{"compound": "Au3Zn", "space_group": "Cmce", "method": "r2SCAN", "bulk resistivity times mean free path along the axis where the product is largest [×10⁻¹⁶ Ω m²]": 21.2}
{"compound": "Y₃Cu₄Si₄", "space_group": "Immm", "method": "r2SCAN", "total e–ph coupling constant": 0.17, "relative contribution of the three lowest phonon branches to λ [%]": 16, "superconducting transition temperature [K]": 0.00, "Tc^aniso [K]": 0.00, "renormalized Sommerfeld coefficient γ0(1 + λep) [mJ/(K² mol of formula units)]": 5.9, "total DOS at the Fermi level (both spins) [per eV per atom]": 0.19}
{"compound": "Fe₆AlSi₅", "space_group": "Immm", "method": "r2SCAN", "stiffness coefficient c11 [GPa]": 488, "stiffness coefficient c12 [GPa]": 149, "stiffness coefficient c13 [GPa]": 167, "stiffness coefficient c22 [GPa]": 502, "stiffness coefficient c23 [GPa]": 150, "stiffness coefficient c33 [GPa]": 488}
{"compound": "La₂YInN", "space_group": "P4/mmm", "method": "r²SCAN+rVV10", "L* (CIELAB colour)": 77, "CIELAB a*": -1, "CIELAB b* (+ yellow, − blue)": 7, "CIELAB chroma C*": 7}
{"compound": "Mg2PbGeBi4", "space_group": "I-4", "method": "BLYP", "enthalpy of formation [eV per atom]": -0.06}
{"compound": "GaSiO₃", "space_group": "I4₁/a", "method": "HSE06", "theoretical band-gap energy [eV]": 4.39}
{"compound": "Sr₃Ga₄Si₂", "space_group": "C2/m", "method": "r2SCAN", "volume-specific absorption cross-section σ_abs/V of a small sphere in H₂O (400–700 nm) [μm²/μm³]": 11, "volume-specific absorption cross-section σ_abs/V of a small sphere in H₂O (700–1350 nm) [μm²/μm³]": 6.8}
{"compound": "Pd2Ag2Au7", "space_group": "Immm", "method": "r2SCAN", "average partial charge on palladium by Bader partitioning [e]": 0.03, "average partial charge on silver by Bader partitioning [e]": 0.30, "average partial charge on gold by Bader partitioning [e]": -0.10}
{"compound": "Ti₂Zn₂GaAl", "space_group": "P-6m2", "method": "r2SCAN", "Vzz(Ti) [×10²¹ V/m²]": -6.72, "(Vxx − Vyy)/Vzz at the Ti site": 0.00, "magnitude of e²qQ/h at the Ti site [MHz]": 40.1, "highest NQR transition frequency for Ti [MHz]": 8.60, "Vzz(Ga) [×10²¹ V/m²]": 5.39, "(Vxx − Vyy)/Vzz at the Ga site": 0.00}
{"compound": "SrPd₂SbAs", "space_group": "I4/mmm", "method": "r2SCAN", "reflectance at a wavelength of 450 nm [%]": 37, "reflectance at a wavelength of 550 nm [%]": 46, "reflectance at a wavelength of 633 nm [%]": 48, "reflectance at a wavelength of 650 nm [%]": 50}
{"compound": "CrRh₄Pt₄", "space_group": "I4/mmm", "method": "r2SCAN", "optical dielectric constant (real part, 633 nm)": -20, "imaginary part of the relative permittivity at 633 nm": 31}
{"compound": "Cs₃Rb₃TeSe₅", "space_group": "P31m", "system": "m/n superlattice, m = 1, n = 1", "method": "mBJ", "remark": "doubtful", "harmonic average of the effective mass of holes over crystal directions [m₀]": 2.961}